First-principles data

| Compound | Space group | Case | Functional | Remark | Result | measured |
|---|---|---|---|---|---|---|
| FeScAlCrTe6 | P2_1/m, No. 11 | - | r²SCAN+rVV10 | - | formation energy -0.6 eV atom⁻¹ | - |
| SnPtS2Te2 | P2/m, No. 10 | - | HSE06+D3(BJ) | - | Debye temperature derived from elastic moduli 218.2 K | - |
| Ba3P2 | I-42d, No. 122 | - | r²SCAN+rVV10 | - | hull distance 0.0 meV per atom; energy of cohesion 4.01 eV atom⁻¹; ρ 4.50 g/cc | - |
| Ca2MoN3 | P-1 | - | r2SCAN meta-GGA | - | N rms displacement from equilibrium along a, ⟨u_a²⟩^(1/2), at 298 K 0.105 Å; N rms displacement from equilibrium along b, ⟨u_b²⟩^(1/2), at 298 K 0.094 Å; N c-axis RMS displacement at 298 K 0.102 Å | - |
| Ti2GaGe3 | Amm2, No. 38 | - | HSE06 hybrid DFT | doubtful: it includes the strain energy of another functional's geometry | formation energy -0.5 eV atom⁻¹ | - |
| Hf3MnN | Cmcm, No. 63 | - | r2SCAN meta-GGA | - | bulk modulus B 136 GPa | - |
| Cs3Pd2Cl7 | I4/mmm, No. 139 | - | HSE06 hybrid DFT | - | calculated band gap 1.9 eV | - |
| Rh2PdAl | P4/mmm, No. 123 | - | optB88-vdW | doubtful: it includes the strain energy of another functional's geometry | formation energy -0.5 eV atom⁻¹ | - |
| Pb(001)/lithium niobate-structured LiTaO3(10−10) | - | - | r²SCAN+rVV10 | this method failed a lab check: a work of adhesion's change between two substrates | interface separation energy 0.28 J/m^2; interfacial work of adhesion (bounded above by 2γ of the metal) 0.28 J/m^2; Young contact angle θY 114 deg | - |
| KMgScS3 | P2_1/m, No. 11 | - | r²SCAN+rVV10 shifted to the HSE06 gap | - | lowest photon energy with direct absorption coefficient α_dir ≥ 1 μm⁻¹ 3.74 eV; calculated absorption onset energy minus bandgap 0.47 eV; lowest photon energy with direct absorption coefficient α_dir ≥ 10 μm⁻¹ 3.96 eV; direct absorption coefficient at 589 nm 0.00 per μm; ideal solar cell efficiency for a 0.5 μm thick absorber with direct absorption only 0.5 % | - |
| PbZn3SSe3 | Cm | - | PET-OMat-S (machine-learned potential) | - | bulk modulus B 36 GPa | - |
| CuZnS2(100) surface | I-42d, No. 122 | - | r2SCAN meta-GGA | - | surface formation energy 0.6 J/m^2 | - |
| NaPbB5O9 | P21/c | F on O's site, site 4e at 0.33 0.65 0.07 | r²SCAN with HSE06 band edges | further charges may be stable | ZPL for capture of a valence-band hole (initial charge state 0) 4.42 eV; relaxation energy for hole capture in charge state 0 0.96 eV; mean phonon energy ħω for hole capture at q = 0 79 meV; classical NMP hole-capture barrier (initial charge state 0) 3.09 eV; emission peak energy for radiative hole capture in charge state 0 3.45 eV; emission FWHM at 300 K for hole capture in charge state 0 0.68 eV | - |
| InTiVF6 | C2/c | - | r²SCAN+SOC | - | Ti orbital moment for magnetization along [−0.63 0 1] -0.006 Bohr magnetons; V orbital moment for magnetization along [−0.63 0 1] -0.028 Bohr magnetons; Ti orbital moment for magnetization along [1 0 0.14] -0.020 Bohr magnetons; V orbital moment for magnetization along [1 0 0.14] -0.027 Bohr magnetons | - |
| C4H32Ca3O26P2 | P-1, No. 2 | - | r²SCAN+rVV10 | - | hull distance 59 meV per atom; energy of cohesion 4.28 eV atom⁻¹; ρ 1.95 g/cc | - |
| Sr2Sc2O5 | C2/m, No. 12 | n-type carriers | HSE06+SOC | - | Seebeck coefficient at 600 K and a carrier concentration of 1e+18 cm⁻³ -648 μV K⁻¹; Seebeck coefficient at 600 K and a carrier concentration of 1e+19 cm⁻³ -450 μV K⁻¹; Seebeck coefficient at 600 K and a carrier concentration of 1e+20 cm⁻³ -257 μV K⁻¹; Seebeck coefficient at 600 K and a carrier concentration of 1e+21 cm⁻³ -94 μV K⁻¹ | - |
| α-GaN | - | beryllium-vacancy pair (Be_Ga–V_N) | HSE06 hybrid DFT | - | association energy for (Be_Ga-V_N)²⁺ from Be_Ga⁻ + V_N³⁺ (positive = bound) 2.39 eV; association energy for (Be_Ga-V_N)⁰ from Be_Ga⁻ + V_N⁺ (positive = bound) 1.25 eV | - |
| NaMgF3(010)/InGa3N4(010) [wurtzite (11-20)] | - | - | r²SCAN+rVV10 with HSE06 band edges | - | valence band offset of the film with respect to the substrate -4.02 eV; conduction band offset of the film with respect to the substrate 3.40 eV | - |
| Bi4SnSe7 | P-3m1, No. 164 | - | r²SCAN+rVV10 | - | bulk modulus B 36 GPa | - |
| CrWNi6 | P4/mmm, No. 123 | 1 + 1 superlattice | r2SCAN meta-GGA | - | formation energy 0.1 eV atom⁻¹ | - |
| C10H8Cl3N3OS | P-1, No. 2 | - | r²SCAN+rVV10 shifted to the HSE06 gap | - | calculated absorption onset energy minus bandgap 0.00 eV; lowest photon energy with direct absorption coefficient α_dir ≥ 10 μm⁻¹ 2.27 eV; direct absorption coefficient at 589 nm 0.00 per μm; ideal solar cell efficiency for a 0.5 μm thick absorber with direct absorption only 17.2 % | - |
| Cu2GeTeSe2 | Imm2, No. 44 | - | r2SCAN meta-GGA | - | EFG Vzz (Cu) 2.85 ×10²¹ V/m²; η of the EFG at Cu 0.26; magnitude of CQ(Cu) 15.1 MHz; maximum copper nuclear quadrupole resonance (NQR) frequency 7.65 MHz; EFG Vzz (Ge) -4.29 ×10²¹ V/m²; η of the EFG at Ge 0.61 | - |
| Sr5Si3 on β-Ga2O3(100) | - | - | r²SCAN with HSE06 band edges | this method failed its lab check | barrier height ΦBn 0.12 eV; barrier height ΦBp 4.07 eV | - |
| GaAl2B2Sb5 | R3m, No. 160 | -0.5% uniaxial strain along [0001] | r2SCAN meta-GGA | - | lowest zone-center optical phonon frequency (negative if imaginary) 39.73 1/cm | - |
| LiPbInCl6 | P-31c | - | r²SCAN+rVV10 | - | maximum indium nuclear quadrupole resonance (NQR) frequency 1.15 MHz; EFG Vzz (Cl) 11.4 ×10²¹ V/m²; η of the EFG at Cl 0.63; magnitude of CQ(Cl) 22.6 MHz; maximum chlorine nuclear quadrupole resonance (NQR) frequency 12.0 MHz | - |
| LiAlO2 | R-3m | - | HSE06+BSE | - | exciton binding energy (lowest direct state) 0.773 eV; lowest optically allowed excitonic transition energy 4.929 eV; refractive index at λ = 589 nm from the Bethe–Salpeter equation 1.755 | LiAlO2 (phase not stated): refractive index = 1.6038 (at 589 nm, least principal value) |
| PbSmInBr6 | P-31c, No. 163 | - | r²SCAN+rVV10 | - | volume 37 Å^3/atom | - |
| Ag2GeS3(100)/BaTiF6(11-20) | - | - | r²SCAN+rVV10 with HSE06 band edges | - | valence band offset of the film with respect to the substrate 4.52 eV; conduction band offset of the film with respect to the substrate -0.50 eV | - |
| SrCrSn(PO4)3 | R-3 | - | r²SCAN+U | - | net spin moment 0.0 μB per atom | - |
| Y2CoIrGa | Imm2, No. 44 | - | r2SCAN meta-GGA | - | shear modulus 41.8 GPa; tensile modulus 111 GPa; Poisson's ratio σ 0.33; ρ 8.55 g/cc; incompressibility K 110 GPa; universal anisotropy factor AU 0.38 | - |
| CaNiCo2O6 | P-31m | - | r²SCAN+rVV10 | - | shear modulus 70 GPa; tensile modulus 178 GPa | - |
| Sm2GeSb(111) surface | Cmcm, No. 63 | - | r2SCAN meta-GGA | - | work function 3.7 eV | - |